Simulation summary

With hybrid DFT (HSE06), we obtain for In2C3N6 (space group C2/m) (+1.5% uniaxial strain along [100]) a computed band gap of 2.3 eV.
Calculations on LaRh2PdGa4 (space group R-3m, no. 166) with DFT (r2SCAN) yield a computed band gap of 0.0 eV.
Calculations on HfRu3N4 (space group Pm-3m, no. 221) with SOGGA yield a computed band gap of 0.0 eV.
With DFT (LDA), we obtain for Mn2MoN (space group R-3m, no. 166) (remark: not the ground state) a computed band gap of 0.0 eV.
Calculations on BaY2TiN4 (space group Cmcm, no. 63) with hybrid DFT (HSE06) yield a computed band gap of 2.2 eV.
Calculations on BiTeO4 (space group C2) with hybrid DFT (HSE06) yield a computed band gap of 3.7 eV.
Calculations on SiS2 (space group P21/c, no. 14) with r2SCAN+rVV10 yield a computed band gap of 3.4 eV.
With HSE06+D3, we obtain for C2H6IAs (space group Pbca, no. 61) a computed band gap of 3.9 eV.
With r2SCAN+U, we obtain for inverse spinel MgFe2O4 (space group P4122, no. 91) a computed band gap of 2.4 eV.
With DFT (r2SCAN), we obtain for Ru3CuAl2 (space group P4/mmm, no. 123) a computed band gap of 0.0 eV.
With r2SCAN+rVV10, we obtain for Rb2NaNbSe4 (space group Fddd, no. 70) a computed band gap of 2.2 eV.
Calculations on VTi2Si2C5 (space group P3m1) (on the lattice of NbTi2Si2C5) with revTPSS yield a computed band gap of 0.0 eV.
With hybrid DFT (HSE06), we obtain for GdY15O24 (space group C2, no. 5) a computed band gap of 5.6 eV.
Calculations on Li3LaBi2 (space group P-3m1, no. 164) with hybrid DFT (HSE06) (remark: without spin-orbit coupling) yield a computed band gap of 0.3 eV.
With DFT-PBEsol, we obtain for Lu2GaSi2 (space group Immm, no. 71) a computed band gap of 0.0 eV.
With DFT (r2SCAN), we obtain for Co5Al4Pb (space group P4/mmm, no. 123) a computed band gap of 0.0 eV.